Calculated properties

r2SCAN+rVV10 predicts that tetragonal intermetallic CsAu2Hg2 (space group I4/mmm) has a cell volume V (Z = 2) of 278.5 Å³.
r2SCAN+rVV10 predicts that Ga4Te3 (space group Pnnm) has a cell volume V of 738.9 Å³, a number of atoms in the cell of 28 and a volume per atom of 26.39 Å³.
r²SCAN gives 3C-silicon carbide (space group F-43m) a cell volume V of 82.61 Å³ and a number of atoms in the cell of 8.
r²SCAN predicts that orthorhombic intermetallic BaLaAu2 (space group Pmn21) has a cell volume V of 242.7 Å³, a number of atoms in the cell of 8 and a volume per atom of 30.34 Å³.
PBEsol predicts that tetragonal lanthanum scandium silicide LaScSi (space group I4/mmm) has a cell volume V of 291.8 Å³ and a number of formula units Z of 4.
PBEsol gives rhombohedral CdZnSi2O6 (space group R3) a cell volume V (hexagonal axes, 30 atoms) of 293.0 Å³.
r²SCAN predicts that hexagonal intermetallic MnPtAl (space group P63/mmc) has a cell volume V (6 atoms) of 89.34 Å³ and a volume per atom of 14.89 Å³.
r2SCAN+U gives monoclinic lithium cobalt rhodium oxide Li2CoRh2O6 (space group C2/m) a cell volume V of 214.5 Å³ and a number of atoms in the cell of 22.
MACE-MPA-0 (machine-learned potential) gives tetragonal iridium platinum germanide IrPtGe4 (space group P4/mmm) a cell volume V (Z = 1) of 108.6 Å³.
HSEsol gives Mg8Sn7CAs16 (space group I-4) a cell volume V of 1642 Å³ and a number of atoms in the cell of 64.
r²SCAN predicts that Ra2Ti6O11N2 (space group Cm) has a cell volume V of 550.2 Å³ and a number of formula units Z of 2.
PET-OMAD-S (machine-learned potential) gives orthorhombic GaAl3AsSb3 (space group Amm2) a cell volume V of 439.6 Å³, a number of atoms in the cell of 16 and a volume per atom of 27.47 Å³.
TPSS gives tetragonal ordered Ga0.5Al0.5N (space group P4/nmm) a cell volume V (8 atoms) of 72.00 Å³.
PBE predicts that monoclinic intermetallic Pt3Zn2Ni (space group C2/m) has a cell volume V of 170.3 Å³ and a number of atoms in the cell of 12.
optB88-vdW predicts that chloromagnesite (magnesium dichloride) has a cell volume V (hexagonal axes, 9 atoms) of 202.2 Å³.
PET-OMat-S (machine-learned potential) predicts that rhombohedral ordered Cd0.5Zn0.5S (space group R-3m) has a cell volume V (hexagonal axes) of 224.3 Å³ and a number of atoms in the cell of 12.